Simulation summary

With r²SCAN+SOC, we obtain for monoclinic BeZnCd<sub>4</sub>S<sub>6</sub> (Cm, no. 8) a volume of the conventional unit cell of 530.3 Å³ and a number of atoms in the cell of 24. Calculations on orthorhombic ordered CdS<sub>0.5</sub>Se<sub>0.5</sub> (Pmc2<sub>1</sub>, no. 26) with PBEsol yield a conventional cell volume of 211.8 Å³ and a number of atoms in the cell of 8. Calculations on Sc3GaB5Al3N12 (P31m) with MACE-MPA-0 (machine-learned potential) yield a unit-cell volume (Z = 1) of 227.8 Å³. Calculations on tetragonal MgGeSi<sub>2</sub>P<sub>4</sub> (I-4, no. 82) with LDA yield a cell volume V (16 atoms) of 314.5 Å³. Calculations on NaAgSiS3 (Cc) with revTPSS yield a unit cell volume of 548.9 Å³ and a number of formula units Z of 4. With r2SCAN, we obtain for hexagonal PtTl (P6<sub>3</sub>/mmc, no. 194) a unit-cell volume (Z = 2) of 87.04 Å³. With MACE-MPA-0 (machine-learned potential), we obtain for NbRe2 (P-3m1) a unit cell volume (3 atoms) of 49.67 Å³. Calculations on Sc3Ta2N6 (C2/m) with r2SCAN yield a cell volume of 255.9 Å³ and a number of atoms in the cell of 22.